Simulation summary

tetragonal In2 S1 Se2 (space group I41md, tetragonal), sulfur on the indium site (S_In) | r2SCAN+rVV10 with HSE06 band edges (remark: From another starting structure this defect rearranged the whole cell, so a lower form exists, its energies are upper limits, and its levels may be wrong) | unpaired-spin count for q = +1 0.00 | unpaired-spin count for q = 0 1 | unpaired-spin count for q = -1 0.00
Zr5Ir (space group C2/m) | r2SCAN | avg. Bader vol. (Zr) 20.0 Å³ | avg. Bader vol. (Ir) 27.3 Å³
Y3CrAl3Sn2 (space group P-62m) | r2SCAN | Sn 5s orbital occupancy per atom 1.2 | centre of gravity of the occupied Sn 5s states with respect to the Fermi energy -7.97 eV | Sn 5p orbital occupancy per atom 3.0 | centre of gravity of the occupied Sn 5p states with respect to the Fermi energy -2.71 eV
monoclinic S3 Sb2 (space group C2/m, monoclinic) | r2SCAN+rVV10 | average electron effective mass 0.49 mₑ
monoclinic Co2 Fe1 (space group P2/m, monoclinic) | r2SCAN | main component Vzz of the EFG tensor at Fe 1.57 ×10²¹ V/m² | η of the EFG at Fe 0.61
orthorhombic Ba1 La2 O4 (space group Cmcm, orthorhombic) | r2SCAN | Ba-projected mean phonon frequency 97 1/cm | La-projected mean phonon frequency 133 1/cm | O-projected mean phonon frequency 298 1/cm
tetragonal Cu2 Ge1 Mn1 S4 (space group I-42m, tetragonal), (001)-plane biaxial strain: +1% | PBEsol+DMFT | largest long-lived d-shell local moment in the paramagnetic state 4.766 Bohr magnetons | max. instantaneous d moment 4.792 Bohr magnetons
cubic Cu2 O4 Zn1 (space group Fd-3m, cubic) | AM05+U+SOC | calculated electronic band gap 0.35 eV
monoclinic Ag4 Mo1 O4 (space group P21/c, monoclinic), spin-restricted | r2SCAN | mass density 7.50 g cm⁻³ | cohesive energy (E_coh) 4.16 eV atom⁻¹ | Fermi-level density of states 0.068 per eV per atom
hexagonal Ba1 Ga3 Rh2 (space group P6/mmm, hexagonal) | SevenNet-0 (machine-learned potential) | lowest zone-center optical phonon frequency (negative if imaginary) 50.32 1/cm
tetragonal Au1 Ga4 La2 Pd3 (space group P-4m2, tetragonal) | r2SCAN | imaginary part of the dielectric constant due to interband transitions at 0.5 eV 95 | imaginary part of the dielectric constant due to interband transitions at 0.75 eV 55 | imaginary part of the dielectric constant due to interband transitions at 1 eV 34 | imaginary part of the dielectric constant due to interband transitions at 1.25 eV 23 | imaginary part of the dielectric constant due to interband transitions at 1.5 eV 19 | imaginary part of the dielectric constant due to interband transitions at 2 eV 14
rhombohedral Pd1 Si64 (space group R-3m, rhombohedral) | HSE06 | calculated Eg (with SOC) 0.92 eV
monoclinic Mg2 Ni3 O8 (space group C2/m, monoclinic) | r2SCAN+U | low-frequency dielectric constant 11.6
Ir2GaB (space group Cmcm) | r2SCAN | formation enthalpy -0.33 eV atom⁻¹
tetragonal Cu4 Zn5 (space group I4/mmm, tetragonal), P = 16 GPa | HSEsol | atomic volume 11.4 Å^3/atom
trigonal Mg2 Ni2 O9 Ta2 (space group P-3c1, trigonal) | r2SCAN+U | √⟨u²⟩ per Cartesian component for Mg at 298 K 0.072 Å | √⟨u²⟩ per Cartesian component for Ni at 298 K 0.067 Å | √⟨u²⟩ per Cartesian component for Ta at 298 K 0.056 Å | √⟨u²⟩ per Cartesian component for O at 298 K 0.072 Å
orthorhombic Ag2 As1 S4 Tl1 (space group I222, orthorhombic), (001) slab, d_slab = 12.1 Å | r2SCAN | surface ionization potential 5.43 eV
Y4Rh3Pd (space group P4/mmm) | r2SCAN | imaginary part of the dielectric constant due to interband transitions at 3 eV 9.4 | imaginary part of the dielectric constant due to interband transitions at 5 eV 9.0
tetragonal C1 N3 Nb2 Zr2 (space group P4mm, tetragonal) | r2SCAN | mass density 7.58 g cm⁻³ | cohesive energy (E_coh) 7.17 eV atom⁻¹ | Fermi-level density of states 0.348 per eV per atom
monoclinic At3 P1 Zn3 (space group Pm, monoclinic) | r2SCAN shifted to the HSE06 gap + spin-orbit coupling | n(0) 2.61 | optical dielectric constant 6.83 | RI at 589 nm 2.89 | optical birefringence (λ → ∞) 0.065 | refractive-index anisotropy at 589 nm 0.093 | E_onset (direct absorption, α = 1/μm) 1.60 eV
α-GeTe (space group R3m), temperature: 900, bands: hse06, carriers: electrons, doping: 19 | phonons at Γ and the response to a field (r2SCAN+rVV10) | static dielectric constant used in AMSET 81.5 | effective polar optical phonon energy ħω_po 20 meV
amorphous Si39N36C25 at 3.017 g/cm³ | r2SCAN+rVV10 (remark: a learned potential made the glass) | cv (harmonic, 100 K) 0.153 J/g·K | cv (harmonic, 150 K) 0.311 J/g·K | cv (harmonic, 200 K) 0.462 J/g·K | cv (harmonic, 250 K) 0.597 J/g·K | cv (harmonic, 300 K) 0.711 J/g·K | cv (harmonic, 400 K) 0.883 J/g·K
orthorhombic Ga1 O1 Sc3 (space group Cmcm, orthorhombic) | r2SCAN | mean on-site force constant Φii of Sc 135 N/m | mean on-site force constant Φii of Ga 100 N/m | mean on-site force constant Φii of O 125 N/m
tetragonal silver aluminum selenide (110) with a chalcopyrite magnesium germanium phosphide (110) overlayer | HSE06 (remark: not checked against measurements) | valence band lineup (MgGeP2 measured from AgAlSe2) 0.24 eV | conduction band lineup (MgGeP2 measured from AgAlSe2) 0.01 eV